Calculated properties

Ir5VW4 (space group P4/mmm), Ir-193 Moessbauer spectrometry / r2SCAN / average isomer shift relative to Ir metal: 0.87 mm/s
MgIr3B (space group P-62m), 193Ir Mössbauer spectrum / r2SCAN / average isomer shift relative to Ir metal: 0.11 mm/s
FeIr2 (space group Cmcm), Ir-193 Moessbauer spectrometry / r2SCAN / average isomer shift relative to Ir metal: 0.43 mm/s
AlIr4Sc2Si3 (space group P-4m2), Ir-193 Moessbauer spectrometry / r2SCAN / average isomer shift relative to Ir metal: 0.86 mm/s
B6Ir11Mg6 (space group Pmmm), Ir-193 Moessbauer spectrometry / r2SCAN / average isomer shift relative to Ir metal: -0.38 mm/s
Ir5Zn (space group P4/mmm), Ir-193 Moessbauer spectrometry / r2SCAN / average isomer shift relative to Ir metal: -0.03 mm/s